sulvanite-type Cu3VTe4 (space group P-43m) was studied in MACE-MPA-0+D3(BJ) (machine-learned potential), where its cell volume V equals 191.0 Å³ and its number of atoms in the cell equals 8. Cd11Pt(CN2)12 (space group C2/m) was studied in B3LYP, where its unit cell volume equals 1312 Å³ and its number of formula units Z equals 2. nickel silicide (Ni3Si) (space group Fm-3m) was studied in SevenNet-l3i5 (machine-learned potential), where its unit cell volume equals 172.8 Å³, its number of formula units Z equals 4 and its volume per atom equals 10.80 Å³. Within DFT (r2SCAN), Y3Au2Zn4 (space group C2/m) is found to have a cell volume of 366.1 Å³ and a number of atoms in the cell of 18. Within DFT (r2SCAN), Li3BeF5 (space group P-31m) is found to have a volume of the unit cell of 184.9 Å³ and a number of atoms in the cell of 18. Within PBE+D3(BJ), B2AsBi (space group P-4m2) is found to have a conventional cell volume (Z = 1) of 67.41 Å³. Hf3O3N2 (space group Cmcm) was studied in DFT (r2SCAN), where its conventional cell volume equals 446.4 Å³ and its number of formula units Z equals 4. Within DFT (r2SCAN), LiAl intermetallic (space group Pm-3m) is found to have a volume of the conventional unit cell of 30.56 Å³ and a number of formula units Z of 1.